Within RPBE, griceite (LiF) is found to have a cell volume V of 71.40 Å³, a number of atoms in the cell of 8 and a volume per atom of 8.925 Å³.
Within DFT (LDA), IrRhZn₄Si₂ (space group P6̄m2, no. 187) is found to have a cell volume V (Z = 1) of 112.2 Å³.
V2Ru5Ir (space group Amm2) was studied in r2SCAN+D3(BJ)-ATM, where its cell volume V equals 214.6 Å³ and its number of formula units Z equals 2.
Within DFT-r2SCAN, Sr2Ir2Ge (space group C2/c) is found to have a cell volume V of 458.2 Å³, a number of formula units Z of 4 and a volume per atom of 22.91 Å³.
Ti₃In (space group Pm3̄m, no. 221) was studied in DFT-PBEsol, where its cell volume V (Z = 1) equals 69.27 Å³ and its volume per atom equals 17.32 Å³.
Within r2SCAN+rVV10, RbZr₅Te₈ (space group C2/m, no. 12) is found to have a cell volume V (28 atoms) of 832.7 Å³ and a volume per atom of 29.74 Å³.
Within DFT-r2SCAN, SrMgPt₂Si₂ (space group P3̄m1, no. 164) is found to have a cell volume V (Z = 1) of 115.3 Å³.
Within DFT-PBEsol, ScAl4Sb3P2 (space group P1) is found to have a cell volume V of 261.5 Å³, a number of formula units Z of 1 and a volume per atom of 26.15 Å³.
Within DFT-r2SCAN, SrMg₂P₂ (space group P3̄m1, no. 164) is found to have a cell volume V of 115.9 Å³ and a number of formula units Z of 1.
Within PET-OMat-S (machine-learned potential), Sc₄InN₅ (space group I4/mmm, no. 139) is found to have a cell volume V (20 atoms) of 237.0 Å³.
Within rVV10, SnZnSSe (space group P3m1) is found to have a cell volume V (Z = 2) of 214.1 Å³.
Hf₃TiP₄ (space group P3m1, no. 156) was studied in BLYP, where its cell volume V equals 146.4 Å³ and its number of formula units Z equals 1.